We ran r²SCAN on La3AgGeSe7 (P63) and found that its formation energy is -1.62 eV per atom.